DFT results

Within HSE06 with spin–orbit coupling, Zr3Pd4Bi2Sb2 (space group I-42m, tetragonal) is found to have a Seebeck tensor component S_aa at 600 K without doping of -5 uV/K, a Seebeck tensor component S_aa at 900 K without doping of -40 uV/K, an intrinsic S_cc(600 K) of -243 uV/K and an intrinsic S_cc(900 K) of -200 uV/K.
Within HSE06 with spin–orbit coupling, LaP2 (space group Cc) is found to have an intrinsic Seebeck coefficient at 600 K of -445 uV/K and an intrinsic Seebeck coefficient at 900 K of -452 uV/K.
AgTeO3 (space group P2_1/m, monoclinic) was studied in r2SCAN with spin–orbit coupling, where its Seebeck coefficient S of the undoped material in its most conductive direction at 900 K equals -627 uV/K, its Seebeck coefficient S of the undoped material at 900 K along the axis of second-highest conductivity equals -711 uV/K and its S (undoped, third-best conducting axis, 900 K) equals -954 uV/K.
Within HSE06 with spin–orbit coupling, ZnSiP (space group C2/m, monoclinic) is found to have an intrinsic Seebeck coefficient at 300 K of -52 uV/K, an intrinsic Seebeck coefficient at 600 K of -48 uV/K and an intrinsic Seebeck coefficient at 900 K of -56 uV/K.
Within HSE06 with spin–orbit coupling, ZrS3 (space group Cmcm, orthorhombic) is found to have an intrinsic Seebeck coefficient at 900 K of -438 uV/K.
Within HSE06 with spin–orbit coupling, tetragonal LaBiOS2 is found to have a Seebeck tensor component S_aa at 600 K without doping of -142 uV/K and a Seebeck tensor component S_aa at 900 K without doping of -111 uV/K.
Within r2SCAN with spin–orbit coupling, Pb2Te3 (space group C2/c, monoclinic) (remark: The undoped crystal's own electrons and holes change the coefficient by 10 μV/K or more up to 10¹⁸ per cm³ at 300 K, up to 10¹⁹ at 600 K and up to 10²⁰ at 900 K, and the second set's often at heavier doping and lower temperature too. Those values hang on the gap, and on giving electrons and holes the same relaxation time. r2SCAN usually makes a gap too narrow. HSE06 gives these bands a gap of 0.42 eV) is found to have a Seebeck coefficient S of the undoped material in its most conductive direction at 300 K of 176 uV/K, a Seebeck coefficient S of the undoped material in its most conductive direction at 600 K of 131 uV/K, a Seebeck coefficient S of the undoped material in its most conductive direction at 900 K of 107 uV/K, a Seebeck coefficient S of the undoped material at 300 K along the axis of second-highest conductivity of -310 uV/K, a Seebeck coefficient S of the undoped material at 600 K along the axis of second-highest conductivity of -130 uV/K and a Seebeck coefficient S of the undoped material at 900 K along the axis of second-highest conductivity of -69 uV/K.
Within HSE06 with spin–orbit coupling, BeAs2 (space group C2/c, monoclinic) is found to have a Seebeck coefficient S of the undoped material in its most conductive direction at 600 K of -59 uV/K, a Seebeck coefficient S of the undoped material in its most conductive direction at 900 K of -62 uV/K, a Seebeck coefficient S of the undoped material at 600 K along the axis of second-highest conductivity of 173 uV/K, a Seebeck coefficient S of the undoped material at 900 K along the axis of second-highest conductivity of 90 uV/K, a S (undoped, third-best conducting axis, 600 K) of 8 uV/K and a S (undoped, third-best conducting axis, 900 K) of 45 uV/K.
Within r2SCAN with spin–orbit coupling, In2Se5 (space group Cc, monoclinic) is found to have a Seebeck coefficient S of the undoped material in its most conductive direction at 900 K of -718 uV/K, a Seebeck coefficient S of the undoped material at 900 K along the axis of second-highest conductivity of -277 uV/K and a S (undoped, third-best conducting axis, 900 K) of -538 uV/K.
BiZnO3 (space group R3, rhombohedral) was studied in HSE06 with spin–orbit coupling, where its Seebeck tensor component S_aa at 900 K without doping equals -422 uV/K and its intrinsic S_cc(900 K) equals -464 uV/K.
AgZn2GaTe4 (space group I-42m, tetragonal) was studied in HSE06 with spin–orbit coupling, where its intrinsic Seebeck coefficient at 900 K equals -463 uV/K.
ZnAlON (space group Pmc21) was studied in r2SCAN with spin–orbit coupling, where its intrinsic Seebeck coefficient at 900 K equals -466 uV/K.
Within HSE06 with spin–orbit coupling, Rb2TeSe4 (space group C2/m, monoclinic) is found to have an intrinsic Seebeck coefficient at 900 K of -366 uV/K.
Bi2OSe2 (space group Cmc2_1, orthorhombic) was studied in r2SCAN with spin–orbit coupling (remark: The undoped crystal's own electrons and holes change the coefficient by 10 μV/K or more up to 10¹⁸ per cm³ at 600 K and up to 10¹⁹ at 900 K, and the second set's often at heavier doping and lower temperature too. Those values, of which some even have their sign reversed, hang on the gap, and on giving electrons and holes the same relaxation time. r2SCAN usually makes a gap too narrow. HSE06 gives these bands a gap of 0.79 eV), where its intrinsic Seebeck coefficient at 300 K equals -463 uV/K, its intrinsic Seebeck coefficient at 600 K equals -225 uV/K and its intrinsic Seebeck coefficient at 900 K equals -169 uV/K.
Within HSE06 with spin–orbit coupling, SrCa2BN3 (space group P4/mmm) is found to have an intrinsic Seebeck coefficient at 600 K of -229 uV/K and an intrinsic Seebeck coefficient at 900 K of -147 uV/K.
CuHg2BSe4 (space group I-4, tetragonal) was studied in r2SCAN with spin–orbit coupling (remark: The undoped crystal's own electrons and holes change the coefficient by 10 μV/K or more up to 10¹⁹ per cm³ at 300 K, up to 10²⁰ at 600 K and up to 10²⁰ at 900 K, and the second set's often at heavier doping and lower temperature too. Those values, of which some even have their sign reversed, hang on the gap, and on giving electrons and holes the same relaxation time. r2SCAN usually makes a gap too narrow), where its intrinsic Seebeck coefficient at 300 K equals -87 uV/K, its intrinsic Seebeck coefficient at 600 K equals -78 uV/K and its intrinsic Seebeck coefficient at 900 K equals -90 uV/K.
Li2BaMg2Si2 (space group R-3m) was studied in HSE06 with spin–orbit coupling, where its intrinsic Seebeck coefficient at 300 K equals -42 uV/K, its intrinsic Seebeck coefficient at 600 K equals -36 uV/K and its intrinsic Seebeck coefficient at 900 K equals -36 uV/K.
Within HSE06 with spin–orbit coupling, Cu2ZnSnTe3Se (space group Cm, monoclinic) is found to have a S (undoped, third-best conducting axis, 300 K) of -254 uV/K, a S (undoped, third-best conducting axis, 600 K) of -151 uV/K and a S (undoped, third-best conducting axis, 900 K) of -120 uV/K.
Within r2SCAN with spin–orbit coupling, SrNbO2N (space group Ima2, orthorhombic) (remark: The undoped crystal's own electrons and holes change the coefficient by 10 μV/K or more up to 10¹⁹ per cm³ at 900 K, and the second set's often at heavier doping and lower temperature too. Those values hang on the gap, and on giving electrons and holes the same relaxation time. r2SCAN usually makes a gap too narrow. HSE06 gives these bands a gap of 1.37 eV) is found to have a Seebeck tensor component S_aa at 600 K without doping of -54 uV/K, a Seebeck tensor component S_aa at 900 K without doping of -30 uV/K, a Seebeck coefficient along b at zero doping and T = 600 K of -522 uV/K, a Seebeck coefficient along b at zero doping and T = 900 K of -382 uV/K, an intrinsic S_cc(600 K) of -515 uV/K and an intrinsic S_cc(900 K) of -678 uV/K.
Cu2MgSnS4 (space group I-42m, tetragonal) was studied in HSE06 with spin–orbit coupling, where its intrinsic Seebeck coefficient at 900 K equals -443 uV/K.
Within r2SCAN with spin–orbit coupling, Cu2BeSnTe4 (space group I-4) (remark: The undoped crystal's own electrons and holes change the coefficient by 10 μV/K or more up to 10¹⁸ per cm³ at 300 K, up to 10¹⁹ at 600 K and up to 10²⁰ at 900 K, and the second set's often at heavier doping and lower temperature too. Those values, of which some even have their sign reversed, hang on the gap, and on giving electrons and holes the same relaxation time. r2SCAN usually makes a gap too narrow. HSE06 gives these bands a gap of 0.57 eV) is found to have a Seebeck tensor component S_aa at 300 K without doping of -87 uV/K, a Seebeck tensor component S_aa at 600 K without doping of -65 uV/K, a Seebeck tensor component S_aa at 900 K without doping of -45 uV/K, an intrinsic S_cc(300 K) of -73 uV/K, an intrinsic S_cc(600 K) of -26 uV/K and an intrinsic S_cc(900 K) of 11 uV/K.
Tl2Au2P2Se6 (space group C2/m) was studied in r2SCAN with spin–orbit coupling (remark: The undoped crystal's own electrons and holes change the coefficient by 10 μV/K or more up to 10¹⁸ per cm³ at 900 K, and the second set's often at heavier doping and lower temperature too. Those values hang on the gap, and on giving electrons and holes the same relaxation time. r2SCAN usually makes a gap too narrow. HSE06 gives these bands a gap of 1.55 eV), where its intrinsic Seebeck coefficient at 600 K equals -492 uV/K and its intrinsic Seebeck coefficient at 900 K equals -361 uV/K.
Ag2CdSiTe3Se (space group Cm, monoclinic) was studied in HSE06 with spin–orbit coupling, where its intrinsic Seebeck coefficient at 600 K equals -506 uV/K and its intrinsic Seebeck coefficient at 900 K equals -354 uV/K.
Within r2SCAN with spin–orbit coupling, ordered Sn0.125Ge0.875Te (space group R3m, rhombohedral) (remark: The undoped crystal's own electrons and holes change the coefficient by 10 μV/K or more up to 10¹⁸ per cm³ at 600 K and up to 10¹⁹ at 900 K, and the second set's often at heavier doping and lower temperature too. Those values hang on the gap, and on giving electrons and holes the same relaxation time. r2SCAN usually makes a gap too narrow. HSE06 gives these bands a gap of 0.53 eV) is found to have an intrinsic Seebeck coefficient at 300 K of 104 uV/K, an intrinsic Seebeck coefficient at 600 K of 90 uV/K and an intrinsic Seebeck coefficient at 900 K of 66 uV/K.